DFT results

YCo2Ge2 in I4/mmm
functional: PBEsol
unit-cell volume (10 atoms): 152.5 Å³

AgNdNi<sub>4</sub> in F-43m, no. 216
functional: PBEsol+U
remark: doubtful
unit-cell volume: 337.2 Å³
number of atoms in the cell: 24